Within r²SCAN, Pd8In2Bi (P4/mmm) is found to have an imaginary part of the interband dielectric function at 3 eV of 9.9 and an imaginary part of the interband dielectric function at 5 eV of 5.4. InSBr (C2/m) was studied in BEEF-vdW, where its lowest optical-branch frequency at the BZ center (negative for an imaginary mode) equals 30.27 1/cm.